Calculated properties

Formula; Symmetry; Method; Calculated VBM–CBM gap [eV]
C20H14ClN; P-1, #2; HSE06; 3.7
K2Co3ScF12; C2/m, #12; HSE06; 1.3
NbOBrI2; C2/m; vdW-DF3-opt1; 0.7
Na4GaICl4; C2/m, #12; DD-r²SCANH; 6.1